crystal & symmetry & system & method & remark & result \\
\hline
tetragonal Ba1 N2 Ti1 & P4/nmm & holes in the valence band & r2SCAN + spin-orbit coupling & The undoped crystal's own electrons and holes change the coefficient by 10 μV/K or more up to 10¹⁸ per cm³ at 900 K, and the second set's often at heavier doping and lower temperature too. Those values hang on the gap, and on giving electrons and holes the same relaxation time. r2SCAN usually makes a gap too narrow. HSE06 gives these bands a gap of 1.74 eV & thermopower at 600 K for a doping level of 1e+18 cm⁻³ 734 uV/K; thermopower at 600 K for a doping level of 1e+19 cm⁻³ 537 uV/K; thermopower at 600 K for a doping level of 1e+20 cm⁻³ 339 uV/K; thermopower at 600 K for a doping level of 1e+21 cm⁻³ 146 uV/K \\
rhombohedral K1 O2 Sc1 & R-3m & conduction-band electrons & HSE06 + spin-orbit coupling & - & thermopower at 600 K for a doping level of 1e+18 cm⁻³ -654 uV/K; thermopower at 600 K for a doping level of 1e+19 cm⁻³ -456 uV/K; thermopower at 600 K for a doping level of 1e+20 cm⁻³ -262 uV/K; thermopower at 600 K for a doping level of 1e+21 cm⁻³ -98 uV/K \\
orthorhombic CdC$_{10}$N$_2$H$_8$I$_2$ & Cmmm & holes in the valence band & HSE06 + spin-orbit coupling & - & thermopower at 600 K for a doping level of 1e+18 cm⁻³ 648 uV/K; thermopower at 600 K for a doping level of 1e+19 cm⁻³ 450 uV/K; thermopower at 600 K for a doping level of 1e+20 cm⁻³ 250 uV/K; thermopower at 600 K for a doping level of 1e+21 cm⁻³ 35 uV/K \\
hexagonal Ag1 Ca1 P1 & P-62m & conduction-band electrons & HSE06 + spin-orbit coupling & - & thermopower at 600 K for a doping level of 1e+18 cm⁻³ -159 uV/K; thermopower at 600 K for a doping level of 1e+19 cm⁻³ -106 uV/K \\
AgBi4F13 & I-4 & electrons & HSE06 + spin-orbit coupling & The electrons are so heavy that they may hop rather than move in bands, which the calculation assumes & thermopower at 600 K for a doping level of 1e+18 cm⁻³ -789 uV/K; thermopower at 600 K for a doping level of 1e+19 cm⁻³ -591 uV/K; thermopower at 600 K for a doping level of 1e+20 cm⁻³ -392 uV/K; thermopower at 600 K for a doping level of 1e+21 cm⁻³ -190 uV/K \\
tetragonal Cu1 P1 S3 & P4$_2$/mnm & holes in the valence band & r2SCAN + spin-orbit coupling & The undoped crystal's own electrons and holes change the coefficient by 10 μV/K or more up to 10¹⁸ per cm³ at 900 K, and the second set's often at heavier doping and lower temperature too. Those values hang on the gap, and on giving electrons and holes the same relaxation time. r2SCAN usually makes a gap too narrow & thermopower at 600 K for a doping level of 1e+18 cm⁻³ 760 uV/K; thermopower at 600 K for a doping level of 1e+19 cm⁻³ 562 uV/K; thermopower at 600 K for a doping level of 1e+20 cm⁻³ 365 uV/K; thermopower at 600 K for a doping level of 1e+21 cm⁻³ 180 uV/K \\
BaSrMgP2 & Cmc21 & holes & HSE06 + spin-orbit coupling & - & thermopower at 600 K for a doping level of 1e+18 cm⁻³ 621 uV/K; thermopower at 600 K for a doping level of 1e+19 cm⁻³ 425 uV/K; thermopower at 600 K for a doping level of 1e+20 cm⁻³ 242 uV/K; thermopower at 600 K for a doping level of 1e+21 cm⁻³ 94 uV/K \\
hexagonal B6 Br1 Cs3 H12 S4 & P6$_3$mc & conduction-band electrons & r2SCAN + spin-orbit coupling & - & thermopower at 600 K for a doping level of 1e+18 cm⁻³ -755 uV/K; thermopower at 600 K for a doping level of 1e+19 cm⁻³ -557 uV/K; thermopower at 600 K for a doping level of 1e+20 cm⁻³ -359 uV/K; thermopower at 600 K for a doping level of 1e+21 cm⁻³ -166 uV/K \\
orthorhombic Mg1 O2 Zn1 & Pmc2$_1$ & holes in the valence band & r2SCAN + spin-orbit coupling & - & thermopower at 600 K for a doping level of 1e+18 cm⁻³ 804 uV/K; thermopower at 600 K for a doping level of 1e+19 cm⁻³ 606 uV/K; thermopower at 600 K for a doping level of 1e+20 cm⁻³ 408 uV/K; thermopower at 600 K for a doping level of 1e+21 cm⁻³ 219 uV/K \\
tetragonal Ag2 Cd1 O4 & I4$_1$/amd & conduction-band electrons & r2SCAN + spin-orbit coupling & The undoped crystal's own electrons and holes change the coefficient by 10 μV/K or more up to 10¹⁸ per cm³ at 600 K and up to 10¹⁹ at 900 K, and the second set's often at heavier doping and lower temperature too. Those values hang on the gap, and on giving electrons and holes the same relaxation time. r2SCAN usually makes a gap too narrow. HSE06 gives these bands a gap of 1.99 eV & thermopower at 600 K for a doping level of 1e+18 cm⁻³ -661 uV/K; thermopower at 600 K for a doping level of 1e+19 cm⁻³ -526 uV/K; thermopower at 600 K for a doping level of 1e+20 cm⁻³ -329 uV/K; thermopower at 600 K for a doping level of 1e+21 cm⁻³ -139 uV/K \\
trigonal Bi4 Se7 Si1 & P-3m1 & holes in the valence band & r2SCAN + spin-orbit coupling & The undoped crystal's own electrons and holes change the coefficient by 10 μV/K or more up to 10¹⁹ per cm³ at 300 K, up to 10²⁰ at 600 K and up to 10²¹ at 900 K, and the second set's often at heavier doping and lower temperature too. Those values, of which some even have their sign reversed, hang on the gap, and on giving electrons and holes the same relaxation time. r2SCAN usually makes a gap too narrow. HSE06 gives these bands a gap of 0.22 eV & thermopower at 600 K for a doping level of 1e+18 cm⁻³ -81 uV/K; thermopower at 600 K for a doping level of 1e+20 cm⁻³ 218 uV/K; thermopower at 600 K for a doping level of 1e+21 cm⁻³ 112 uV/K \\
LiSmGe & P-62m & holes & HSE06 hybrid DFT & - & thermopower at 600 K for a doping level of 1e+21 cm⁻³ 78 uV/K \\
monoclinic As4 Ba2 In2 Sr1 & C2/m & holes in the valence band & r2SCAN + spin-orbit coupling & The undoped crystal's own electrons and holes change the coefficient by 10 μV/K or more up to 10¹⁸ per cm³ at 600 K and up to 10¹⁹ at 900 K, and the second set's often at heavier doping and lower temperature too. Those values, of which some even have their sign reversed, hang on the gap, and on giving electrons and holes the same relaxation time. r2SCAN usually makes a gap too narrow. HSE06 gives these bands a gap of 0.73 eV & thermopower at 600 K for a doping level of 1e+18 cm⁻³ 181 uV/K; thermopower at 600 K for a doping level of 1e+19 cm⁻³ 389 uV/K; thermopower at 600 K for a doping level of 1e+20 cm⁻³ 210 uV/K; thermopower at 600 K for a doping level of 1e+21 cm⁻³ 74 uV/K \\
rhombohedral Cl1 H1 Lu1 & R-3m & holes in the valence band & HSE06 + spin-orbit coupling & - & thermopower at 600 K for a doping level of 1e+18 cm⁻³ -29 uV/K; thermopower at 600 K for a doping level of 1e+19 cm⁻³ -29 uV/K; thermopower at 600 K for a doping level of 1e+20 cm⁻³ -26 uV/K; thermopower at 600 K for a doping level of 1e+21 cm⁻³ 11 uV/K \\
monoclinic Cu2 S1 Si1 Te3 Zn1 & Cm & conduction-band electrons & r2SCAN + spin-orbit coupling & The undoped crystal's own electrons and holes change the coefficient by 10 μV/K or more up to 10¹⁸ per cm³ at 600 K and up to 10¹⁹ at 900 K, and the second set's often at heavier doping and lower temperature too. Those values hang on the gap, and on giving electrons and holes the same relaxation time. r2SCAN usually makes a gap too narrow. HSE06 gives these bands a gap of 1.02 eV & thermopower at 600 K for a doping level of 1e+18 cm⁻³ -412 uV/K; thermopower at 600 K for a doping level of 1e+19 cm⁻³ -247 uV/K; thermopower at 600 K for a doping level of 1e+20 cm⁻³ -111 uV/K \\
monoclinic Ca2 Nb1 O6 Sc1 & P2$_1$/c & holes in the valence band & r2SCAN + spin-orbit coupling & The holes are so heavy that they may hop rather than move in bands, which the calculation assumes & thermopower at 600 K for a doping level of 1e+18 cm⁻³ 883 uV/K; thermopower at 600 K for a doping level of 1e+19 cm⁻³ 685 uV/K; thermopower at 600 K for a doping level of 1e+20 cm⁻³ 486 uV/K; thermopower at 600 K for a doping level of 1e+21 cm⁻³ 291 uV/K \\